Computed values

KTP-type rubidium titanyl phosphate was studied in r²SCAN, where its G_iso equals 55.2 GPa, its isotropic modulus of elasticity E equals 137 GPa, its ν_iso equals 0.245, its single-crystal elastic constant C11 equals 166 GPa, its single-crystal elastic constant C12 equals 44.8 GPa and its single-crystal elastic constant C13 equals 50.1 GPa.